Computed values

1. ordered PdIn₀.₅Al₀.₅ [Fm3̄m]: r²SCAN, harmonic, at constant volume lattice specific heat at 298 K in the harmonic approximation (r2SCAN) 47.8 J/(mol K)
2. Ge₂Ir₄Sr [P4₂/mnm]: r²SCAN, harmonic, at constant volume lattice specific heat at 298 K in the harmonic approximation (r2SCAN) 165.9 J/(mol K)
3. ScSe₃Y [Pnma]: r²SCAN, harmonic, at constant volume lattice specific heat at 298 K in the harmonic approximation (r2SCAN) 118.5 J/(mol K)
4. In2TeSe4 [I4/m]: r²SCAN, harmonic, at constant volume lattice specific heat at 298 K in the harmonic approximation (r2SCAN) 168.0 J/(mol K)
5. CaTaN2 [R-3m]: r²SCAN, harmonic, at constant volume lattice specific heat at 298 K in the harmonic approximation (r2SCAN) 78.4 J/(mol K)
6. IrNdZr [Pnma]: r²SCAN, harmonic, at constant volume lattice specific heat at 298 K in the harmonic approximation (r2SCAN) 72.6 J/(mol K)
7. B₂FeMn [Amm2]: r²SCAN, harmonic, at constant volume lattice specific heat at 298 K in the harmonic approximation (r2SCAN) 70.4 J/(mol K)
8. Zr4Mo3Re3Tc2 [P-6m2]: r²SCAN, harmonic, at constant volume lattice specific heat at 298 K in the harmonic approximation (r2SCAN) 284 J/(mol K)
9. Cu₂LiMn₅Te₈ [P4̄m2]: r²SCAN, harmonic, at constant volume lattice specific heat at 298 K in the harmonic approximation (r2SCAN) 382 J/(mol K)
10. Be₂NiRu [Fm3̄m]: r²SCAN, harmonic, at constant volume lattice specific heat at 298 K in the harmonic approximation (r2SCAN) 79.6 J/(mol K)
11. ordered W₀.₅Mo₀.₅ [Cmmm]: r²SCAN, harmonic, at constant volume lattice specific heat at 298 K in the harmonic approximation (r2SCAN) 23.3 J/(mol K)
12. Ta3B2 [P4/mbm]: r²SCAN, harmonic, at constant volume lattice specific heat at 298 K in the harmonic approximation (r2SCAN) 100.0 J/(mol K)
13. BiBO3 [P21/c]: r²SCAN, harmonic, at constant volume lattice specific heat at 298 K in the harmonic approximation (r2SCAN) 84.0 J/(mol K)
14. takedaite (B₂Ca₃O₆): r²SCAN, harmonic, at constant volume lattice specific heat at 298 K in the harmonic approximation (r2SCAN) 185 J/(mol K); vs expt.: heat capacity = 187.9 J/(mol K) (298 K)
15. L12 MnPd3 [Pm-3m]: r²SCAN, harmonic, at constant volume lattice specific heat at 298 K in the harmonic approximation (r2SCAN) 95.2 J/(mol K)
16. Au₄Pa₃Zn₂ [C2/m]: r²SCAN+rVV10, harmonic, at constant volume lattice specific heat at 298 K in the harmonic approximation (r2SCAN) 218.7 J/(mol K)
17. HfP₂Ta [P6₃/mmc]: r²SCAN, harmonic, at constant volume lattice specific heat at 298 K in the harmonic approximation (r2SCAN) 89.2 J/(mol K)
18. La3Ni2Si3 [Cmcm]: r²SCAN, harmonic, at constant volume lattice specific heat at 298 K in the harmonic approximation (r2SCAN) 186.4 J/(mol K)
19. Ge₃Mg₂O₈ [C2/m]: r²SCAN, harmonic, at constant volume lattice specific heat at 298 K in the harmonic approximation (r2SCAN) 228 J/(mol K)
20. Pd₂SrTl₂ [Pnma]: r²SCAN, harmonic, at constant volume lattice specific heat at 298 K in the harmonic approximation (r2SCAN) 122.5 J/(mol K)
21. CsBi3Se5 [Pnma]: r²SCAN+rVV10, harmonic, at constant volume lattice specific heat at 298 K in the harmonic approximation (r2SCAN) 219.6 J/(mol K)
22. Ir₄SrTh [F4̄3m]: r²SCAN, harmonic, at constant volume lattice specific heat at 298 K in the harmonic approximation (r2SCAN) 145.8 J/(mol K)
23. AsGaO₄ [Pna2₁]: r²SCAN, harmonic, at constant volume lattice specific heat at 298 K in the harmonic approximation (r2SCAN) 105.6 J/(mol K); vs expt.: AsGaO4 (P3121): heat capacity = 118.26 J/(mol K) (298 K)
24. CuGeRu₅V₃ [Cm]: r²SCAN, harmonic, at constant volume lattice specific heat at 298 K in the harmonic approximation (r2SCAN) 230 J/(mol K)